Simulation summary

Formula & Space group & Case & Theory & Volume V from the PBE functional revised for solids (PBEsol) [Å³/atom] & PBEsol formation enthalpy ΔH$_f$ at 0 K [eV per atom] \\
\hline
V36Au12C25 & P31m & compare: mixture & GGA-PBEsol & 10.96 & -0.509 \\